First-principles data

AMSET without the carriers' screening of phonons (r²SCAN's bands fitted to HSE06's, with spin-orbit coupling) run on CsInSb₄ (Pnma), temperature: 600, bands: hse06, carriers: electrons, doping: 19 finished: rate at which polar phonons scatter electrons in the pure crystal at 600 K = 55.2 per ps, Seebeck coefficient with 10¹⁹ electrons per cm³ at 600 K by AMSET = -260 μV/K